Simulation summary

With r²SCAN, we obtain for ScRuZn (Imma) a quadrupole coupling size (Ru) of 72.2 MHz, a highest NQR line (Ru) of 21.6 MHz, a field gradient Vzz (Zn) of 7.86 ×10²¹ V/m², a field gradient's asymmetry (Zn) of 0.98, a quadrupole coupling size (Zn) of 23.2 MHz and a highest NQR line (Zn) of 6.16 MHz.
Calculations on BaAu2GeS4 (C2221) with r²SCAN yield a quadrupole coupling size (Ge) of 4.84 MHz and a highest NQR line (Ge) of 0.802 MHz.
With r²SCAN, we obtain for LaMgPt2 (R-3m) a quadrupole coupling size (Mg) of 12.2 MHz and a highest NQR line (Mg) of 3.65 MHz.
Calculations on C₁₉H₁₁NO₂RuS (P-1, No. 2) with r2SCAN+rVV10 yield a quadrupole coupling size (Ru) of 198 MHz, a highest NQR line (Ru) of 59.3 MHz, a field gradient Vzz (S) of 15.9 ×10²¹ V/m², a field gradient's asymmetry (S) of 0.68, a quadrupole coupling size (S) of 26.7 MHz and a highest NQR line (S) of 14.3 MHz.
Calculations on ZrNb₂Ga₂ (P4/mbm, No. 127) with r²SCAN yield a quadrupole coupling size (Nb) of 32.5 MHz, a highest NQR line (Nb) of 5.33 MHz, a field gradient Vzz (Ga) of -2.40 ×10²¹ V/m², a field gradient's asymmetry (Ga) of 0.43, a quadrupole coupling size (Ga) of 9.91 MHz and a highest NQR line (Ga) of 5.11 MHz.
Calculations on Bi₂TiO₅ (Cmc2₁, No. 36) with r²SCAN yield a quadrupole coupling size (Ti) of 22.3 MHz and a highest NQR line (Ti) of 4.60 MHz.
With r²SCAN, we obtain for BaMgPt2Sn (I-4m2) a quadrupole coupling size (Mg) of 3.34 MHz, a highest NQR line (Mg) of 1.00 MHz, a field gradient Vzz (Sn) of -3.39 ×10²¹ V/m² and a field gradient's asymmetry (Sn) of 0.00.
Calculations on strontium zincate (Pna2₁, No. 33) with r²SCAN yield a quadrupole coupling size (Zn) of 6.20 MHz and a highest NQR line (Zn) of 1.84 MHz.
Calculations on GaSCl (Pmn2₁, No. 31) with r2SCAN+rVV10 yield a quadrupole coupling size (S) of 15.4 MHz, a highest NQR line (S) of 7.72 MHz, a field gradient Vzz (Cl) of 20.1 ×10²¹ V/m², a field gradient's asymmetry (Cl) of 0.02, a quadrupole coupling size (Cl) of 39.7 MHz and a highest NQR line (Cl) of 19.8 MHz.
With r²SCAN, we obtain for NbPt₅Zn (P4/mmm, No. 123) a quadrupole coupling size (Zn) of 0.926 MHz and a highest NQR line (Zn) of 0.278 MHz.
Calculations on Ti₄InAlN₂ (P-6m2, No. 187) with r²SCAN yield a quadrupole coupling size (Al) of 15.1 MHz, a highest NQR line (Al) of 4.52 MHz, a field gradient Vzz (N) of 0.10 ×10²¹ V/m², a field gradient's asymmetry (N) of 0.00, a quadrupole coupling size (N) of 0.048 MHz and a highest NQR line (N) of 0.036 MHz.
Calculations on Zr₃FeAl₃Ge₂ (P-62m, No. 189) with r²SCAN yield a quadrupole coupling size (Ge) of 23.6 MHz and a highest NQR line (Ge) of 3.94 MHz.